First-principles data

[r2SCAN with HSE06 band edges] ordered Sn0.75Ge0.25O2 (space group No. 71), Al atom occupying a Sn lattice site (Al_Sn), defect at 4f (0.25, 0.5, 0), synthesis conditions under which it forms most readily: charge-state +1 formation energy (EF at the VB maximum) = 1.36 eV, charge-state 0 formation energy (EF at the VB maximum) = 1.73 eV, charge-state -1 formation energy (EF at the VB maximum) = 2.74 eV
[r2SCAN with HSE06 band edges] BeGeP2 (space group No. 122), Li atom occupying a Be lattice site (Li_Be), under the most favorable growth conditions for the defect: charge-state 0 formation energy (EF at the VB maximum) = 1.75 eV, charge-state -1 formation energy (EF at the VB maximum) = 1.80 eV
[r2SCAN with HSE06 band edges] Rh2O3(II)-type In2O3, In interstitial (In_i), under the most favorable growth conditions for the defect (remark: further charges may be stable): charge-state +3 formation energy (EF at the VB maximum) = -3.18 eV, charge-state 0 formation energy (EF at the VB maximum) = 4.05 eV
[r2SCAN+rVV10 with HSE06 band edges] Sc2Te3 (space group No. 70), Mg atom occupying a Sc lattice site (Mg_Sc), Wyckoff site 16g, x = 0.12, y = 0.12, z = 0.37, growth conditions minimizing the defect's E_form: charge-state 0 formation energy (EF at the VB maximum) = 0.46 eV, charge-state -1 formation energy (EF at the VB maximum) = 0.47 eV
[r2SCAN+rVV10 with HSE06 band edges] ZrS3 (space group No. 63), Cl atom occupying a S lattice site (Cl_S), 4c site (0, 0.72, 0.25), most favorable growth conditions for this defect: charge-state +1 formation energy (EF at the VB maximum) = -0.41 eV, charge-state -1 formation energy (EF at the VB maximum) = 2.78 eV
[r2SCAN with HSE06 band edges] Ca2Pb (space group Pnma), Sn on Pb's site, in the growth that favours it most: charge-state 0 formation energy (EF at the VB maximum) = 0.01 eV
[r2SCAN with HSE06 band edges] MgSnO3 (space group R3c), interstitial Sn, in the growth that favours it most (remark: further charges may be stable): charge-state +4 formation energy (EF at the VB maximum) = -8.19 eV
[r2SCAN with HSE06 band edges] SrY2F8 (space group No. 12), F vacancy (V_F), Wyckoff 8j, (x, y, z) = (0.19, 0.14, 0.57), defect E_f minimized over growth conditions (remark: further charges may be stable): charge-state +1 formation energy (EF at the VB maximum) = -6.66 eV, charge-state 0 formation energy (EF at the VB maximum) = 0.88 eV, charge-state -1 formation energy (EF at the VB maximum) = 9.07 eV
[r2SCAN with HSE06 band edges] Cu2CdSiSe4 (space group Pmn21), In on Cd's site, in the growth that favours it most: charge-state +1 formation energy (EF at the VB maximum) = -0.26 eV, charge-state 0 formation energy (EF at the VB maximum) = 1.07 eV, charge-state -1 formation energy (EF at the VB maximum) = 2.53 eV
[r2SCAN+rVV10 with HSE06 band edges] CuAlSnSe4 (space group I-4), Sn on Cu's site, in the growth that favours it most (remark: further charges may be stable): charge-state +3 formation energy (EF at the VB maximum) = 0.26 eV, charge-state +2 formation energy (EF at the VB maximum) = 0.47 eV, charge-state +1 formation energy (EF at the VB maximum) = 0.88 eV, charge-state 0 formation energy (EF at the VB maximum) = 2.44 eV
[r2SCAN+rVV10 with HSE06 band edges] α-V2O5 (space group No. 59), Co atom occupying a vanadium lattice site (Co_V), under the most favorable growth conditions for the defect (remark: further charges may be stable): charge-state -2 formation energy (EF at the VB maximum) = 8.61 eV
[r2SCAN with HSE06 band edges] monoclinic NaSbS2, F atom occupying a S lattice site (F_S), under the most favorable growth conditions for the defect (remark: further charges may be stable): charge-state +1 formation energy (EF at the VB maximum) = 0.20 eV, charge-state -1 formation energy (EF at the VB maximum) = 1.99 eV
[r2SCAN+rVV10 with HSE06 band edges] KTbS2 (space group R-3m), S vacancy, in the growth that favours it most (remark: further charges may be stable): charge-state +2 formation energy (EF at the VB maximum) = -3.43 eV, charge-state +1 formation energy (EF at the VB maximum) = -1.62 eV, charge-state 0 formation energy (EF at the VB maximum) = 1.18 eV
[r2SCAN+rVV10 with HSE06 band edges] Cd4SeS3 (space group Pmn21), F on S's site, site 2a at 0 0.83 0.11, in the growth that favours it most (remark: further charges may be stable): charge-state +1 formation energy (EF at the VB maximum) = -0.49 eV, charge-state -1 formation energy (EF at the VB maximum) = 3.32 eV
[r2SCAN+rVV10 with HSE06 band edges] ordered Cd0.5Zn0.5Se (space group No. 122), Se vacancy (V_Se), under the most favorable growth conditions for the defect (remark: further charges may be stable): charge-state +2 formation energy (EF at the VB maximum) = -0.20 eV, charge-state +1 formation energy (EF at the VB maximum) = 1.06 eV, charge-state 0 formation energy (EF at the VB maximum) = 1.65 eV
[r2SCAN with HSE06 band edges] Ag3P11 (space group No. 8), S atom occupying a P lattice site (S_P), 2a site at x = 0.81, y = 0, z = 0.04, growth conditions giving the lowest defect formation energy: charge-state +1 formation energy (EF at the VB maximum) = 0.19 eV, charge-state 0 formation energy (EF at the VB maximum) = 1.12 eV, charge-state -1 formation energy (EF at the VB maximum) = 2.08 eV